Computed values

1. ZrP2Se6 (R3): r2SCAN+rVV10 heat capacity C$_v$ at 50 K 77.4 J/(mol K), heat capacity C$_v$ at 100 K 135.9 J/(mol K), heat capacity C$_v$ at 200 K 185.4 J/(mol K), heat capacity C$_v$ at 298 K 203.4 J/(mol K), heat capacity C$_v$ at 600 K 218.7 J/(mol K), heat capacity C$_v$ at 1000 K 222.3 J/(mol K)
2. CuSe6F2 (P-1): r2SCAN+rVV10 phonon contribution to the entropy (T = 50 K) 63.9 J/(mol K), phonon contribution to the entropy (T = 100 K) 146.7 J/(mol K), phonon contribution to the entropy (T = 200 K) 267.3 J/(mol K), phonon contribution to the entropy (T = 298 K) 348.3 J/(mol K), phonon contribution to the entropy (T = 600 K) 498.6 J/(mol K), phonon contribution to the entropy (T = 1000 K) 612.0 J/(mol K)
3. Li2PdH2 (I4/mmm): r2SCAN meta-GGA energy above the hull (EAH) 0.0 meV/atom, E$_{coh}$ per atom 2.85 eV atom⁻¹, electronic density of states at the Fermi level N(E$_F$) 0.07 per eV per atom, unenhanced Sommerfeld coefficient γ 0.80 mJ/(mol K²), mass density 4.15 g/cm3
4. Sc4InN5 (Immm): GGA-PBEsol isotropically averaged linear thermal expansion coefficient (TEC) at 300 K 8.404 10⁻⁶/K, constant-pressure heat capacity at 300 K 197.2 J/(mol K), entropy at 298.15 K 175.1 J/(mol K)
5. Sr$_2$Pd$_4$AgSb$_3$ (P$\bar{4}$m2, no. 115): r2SCAN meta-GGA energy above the hull (EAH) 0.0 meV/atom, E$_{coh}$ per atom 3.82 eV atom⁻¹, electronic density of states at the Fermi level N(E$_F$) 0.44 per eV per atom, unenhanced Sommerfeld coefficient γ 10.4 mJ/(mol K²), mass density 7.82 g/cm3, formation energy E$_f$ calculated with spin–orbit coupling (SOC) -0.764 eV atom⁻¹
6. CaV$_2$(PO$_4$)$_3$ (C2, no. 5): r2SCAN+U heat capacity C$_v$ at 50 K 41 J/(mol K), heat capacity C$_v$ at 100 K 115 J/(mol K), heat capacity C$_v$ at 200 K 227 J/(mol K), heat capacity C$_v$ at 298 K 295 J/(mol K), heat capacity C$_v$ at 600 K 389 J/(mol K), heat capacity C$_v$ at 1000 K 425 J/(mol K)
7. Eu5Si3 (I4/mcm): r2SCAN meta-GGA energy above the hull (EAH) 0.0 meV/atom, E$_{coh}$ per atom 3.70 eV atom⁻¹, electronic density of states at the Fermi level N(E$_F$) 0.91 per eV per atom, unenhanced Sommerfeld coefficient γ 17.04 mJ/(mol K²), mass density 6.21 g/cm3
8. Mg3MoO6 (R3): r2SCAN meta-GGA heat capacity C$_v$ at 50 K 13 J/(mol K), heat capacity C$_v$ at 100 K 57 J/(mol K), heat capacity C$_v$ at 200 K 139 J/(mol K), heat capacity C$_v$ at 298 K 183 J/(mol K), heat capacity C$_v$ at 600 K 229 J/(mol K), heat capacity C$_v$ at 1000 K 242 J/(mol K)
9. orthorhombic Sr2Ge (Pnma): harmonic phonons in HSE06 (as a correction to r2SCAN's) vibrational entropy at 298 K (HSE06) 134.7 J/(mol K), isochoric phonon heat capacity at 298 K (harmonic, HSE06 hybrid functional) 73.2 J/(mol K), HSE06 ratio of the top to the bottom of the first phonon gap (1 if gapless) 1, highest Γ-point phonon frequency without LO-TO splitting (HSE06) 153 1/cm, largest imaginary phonon frequency (HSE06, given as negative, 0 if none) 0 1/cm, lowest ω$_{opt}$(Γ) from HSE06 (< 0 if imaginary) 56 1/cm
10. Ir$_3$In$_2$Sn$_2$ (C2/m, no. 12): r2SCAN meta-GGA energy above the hull (EAH) 114 meV/atom, E$_{coh}$ per atom 4.83 eV atom⁻¹, electronic density of states at the Fermi level N(E$_F$) 0.61 per eV per atom, unenhanced Sommerfeld coefficient γ 10.08 mJ/(mol K²), mass density 12.33 g/cm3, formation energy E$_f$ calculated with spin–orbit coupling (SOC) -0.154 eV atom⁻¹
11. Sc$_3$V$_3$Ru$_{10}$B$_4$ (Amm2, no. 38): r2SCAN meta-GGA energy above the hull (EAH) 0.0 meV/atom, E$_{coh}$ per atom 6.27 eV atom⁻¹, electronic density of states at the Fermi level N(E$_F$) 0.64 per eV per atom, unenhanced Sommerfeld coefficient γ 30.0 mJ/(mol K²), mass density 8.73 g/cm3
12. Y$_8$GaP$_3$Te$_4$ (R$\bar{3}$m, no. 166): r2SCAN+rVV10 energy above the hull (EAH) 23 meV/atom, E$_{coh}$ per atom 5.31 eV atom⁻¹, electronic density of states at the Fermi level N(E$_F$) 0.31 per eV per atom, unenhanced Sommerfeld coefficient γ 11.7 mJ/(mol K²), mass density 5.49 g/cm3, formation energy E$_f$ calculated with spin–orbit coupling (SOC) -1.653 eV atom⁻¹
13. BaO (barium oxide) (P6$_3$/m, no. 176): r2SCAN meta-GGA minimum optical phonon frequency ω$_{min}$ at the Γ point (imaginary modes negative) 36.76 1/cm, isotropically averaged linear thermal expansion coefficient (TEC) at 300 K 0.608 10⁻⁶/K, Grüneisen constant γ at 300 K 0.053, constant-pressure heat capacity at 300 K 45.78 J/(mol K), entropy at 298.15 K 71.08 J/(mol K); vs lab value: BaO (Fm-3m): linear thermal expansion coefficient = 12.8 10⁻⁶/K, heat capacity = 47.8 J/(mol K) (298 K), standard entropy = 70.4 J/(mol K) (298 K); BaO (rock salt, Fm-3m): Grüneisen parameter = 1.598 (296 K)
14. Tb$_4$Ga$_{13}$ (Im$\bar{3}$m, no. 229): r2SCAN, harmonic upper-to-lower edge frequency ratio of the lowest phonon band gap (r2SCAN, 1 if no gap) 1, vibrational zero-point energy at the r²SCAN level 22.3 meV/atom, phonon entropy at 298 K calculated with r2SCAN 699 J/(mol K)
15. TaMn (Pm$\bar{3}$m, no. 221): r2SCAN meta-GGA isotropically averaged linear thermal expansion coefficient (TEC) at 300 K 5.113 10⁻⁶/K, Grüneisen constant γ at 300 K 1.442, constant-pressure heat capacity at 300 K 46.30 J/(mol K), entropy at 298.15 K 56.28 J/(mol K)
16. TiVW (P-1): r2SCAN meta-GGA energy above the hull (EAH) 72 meV/atom, E$_{coh}$ per atom 5.76 eV atom⁻¹, electronic density of states at the Fermi level N(E$_F$) 1.10 per eV per atom, unenhanced Sommerfeld coefficient γ 7.74 mJ/(mol K²), mass density 10.2 g/cm3, formation energy E$_f$ calculated with spin–orbit coupling (SOC) 0.022 eV atom⁻¹
17. BaNiPb$_3$ (I4mm, no. 107), keeping the BaPdPb$_3$ lattice: PBEsol+DMFT electronic specific heat coefficient 5.150 mJ/(mol K²)
18. Al$_3$B$_3$P$_4$As$_2$ (P3m1, no. 156): PET-OMAD-S (machine-learned potential) minimum optical phonon frequency ω$_{min}$ at the Γ point (imaginary modes negative) 55.42 1/cm, isotropically averaged linear thermal expansion coefficient (TEC) at 300 K 1.962 10⁻⁶/K, Grüneisen constant γ at 300 K 0.297, constant-pressure heat capacity at 300 K 230.4 J/(mol K), entropy at 298.15 K 246.6 J/(mol K)
19. CoAgTe$_4$ (P2/m, no. 10), at 1 gigapascals: PBEsol+DMFT electronic specific heat coefficient 7.272 mJ/(mol K²)
20. AgInGa$_5$ (P4/mmm, no. 123): r2SCAN meta-GGA energy above the hull (EAH) 131 meV/atom, E$_{coh}$ per atom 2.67 eV atom⁻¹, electronic density of states at the Fermi level N(E$_F$) 0.36 per eV per atom, unenhanced Sommerfeld coefficient γ 6.02 mJ/(mol K²), mass density 6.88 g/cm3
21. Ca$_2$PtAuN (P4/mmm, no. 123): r2SCAN meta-GGA energy above the hull (EAH) 56 meV/atom, E$_{coh}$ per atom 4.45 eV atom⁻¹, electronic density of states at the Fermi level N(E$_F$) 0.40 per eV per atom, unenhanced Sommerfeld coefficient γ 4.65 mJ/(mol K²), mass density 8.40 g/cm3, formation energy E$_f$ calculated with spin–orbit coupling (SOC) -0.825 eV atom⁻¹
22. W$_2$FeNi$_6$ (C2/m, no. 12): r2SCAN meta-GGA energy above the hull (EAH) 145 meV/atom, E$_{coh}$ per atom 5.33 eV atom⁻¹, electronic density of states at the Fermi level N(E$_F$) 0.86 per eV per atom, unenhanced Sommerfeld coefficient γ 18.27 mJ/(mol K²), mass density 12.27 g/cm3, formation energy E$_f$ calculated with spin–orbit coupling (SOC) 0.061 eV atom⁻¹
23. RhCo (P4/mmm), (110) surface, 9.2 Å film: PBEsol+DMFT electronic specific heat coefficient 35.28 mJ/(mol K²)
24. AgZn6Ga (Amm2): r2SCAN meta-GGA energy above the hull (EAH) 64 meV/atom, E$_{coh}$ per atom 1.78 eV atom⁻¹, electronic density of states at the Fermi level N(E$_F$) 0.27 per eV per atom, unenhanced Sommerfeld coefficient γ 5.12 mJ/(mol K²), mass density 7.90 g/cm3
25. IrPtSn4 (P4/mmm): r2SCAN meta-GGA energy above the hull (EAH) 0.0 meV/atom, E$_{coh}$ per atom 4.70 eV atom⁻¹, electronic density of states at the Fermi level N(E$_F$) 0.22 per eV per atom, unenhanced Sommerfeld coefficient γ 3.06 mJ/(mol K²), mass density 10.87 g/cm3, formation energy E$_f$ calculated with spin–orbit coupling (SOC) -0.374 eV atom⁻¹
26. ZrTiVMn$_2$Ni (Cm, no. 8), double counting: fixed, bands: r2scan, kelvin: 600: r2SCAN+DMFT at 600 K with a fixed double counting DMFT magnetic-ion character of the band-edge states (lesser of the two edge values, 0 if there is no gap or a broad band defines it) 0.00 %, electronic heat capacity coefficient by DMFT 23.4 mJ/(mol K²)
27. Ba3Cu2O5 (Immm): PBEsol+DMFT electronic specific heat coefficient 5.99 mJ/(mol K²)
28. Co$_2$PdSe$_4$ (P$\bar{1}$, no. 2), C2/m configuration: PBEsol+DMFT electronic specific heat coefficient 13.608 mJ/(mol K²)
29. Nb$_{0.73}$La$_{0.2}$Si$_{0.07}$O$_{2.265}$ glass: r2SCAN+rVV10 (remark: a learned potential made the glass) phonon entropy at 300 K 2.43 k_B per atom, zero-point vibrational energy (ZPVE) 71.0 meV/atom
30. Lu$_2$In (P6$_3$/mmc, no. 194): r2SCAN meta-GGA energy above the hull (EAH) 0.0 meV/atom, E$_{coh}$ per atom 4.10 eV atom⁻¹, electronic density of states at the Fermi level N(E$_F$) 0.93 per eV per atom, unenhanced Sommerfeld coefficient γ 6.57 mJ/(mol K²), mass density 9.91 g/cm3
31. W$_2$CoAg (Pmm2, no. 25), at 4 gigapascals: PBEsol+DMFT electronic specific heat coefficient 9.948 mJ/(mol K²)
32. LaRu2Si2 (I4/mmm): r2SCAN meta-GGA phonon contribution to the entropy (T = 50 K) 11.0 J/(mol K), phonon contribution to the entropy (T = 100 K) 40.5 J/(mol K), phonon contribution to the entropy (T = 200 K) 96.5 J/(mol K), phonon contribution to the entropy (T = 298 K) 138.0 J/(mol K), phonon contribution to the entropy (T = 600 K) 220.0 J/(mol K), phonon contribution to the entropy (T = 1000 K) 282.5 J/(mol K)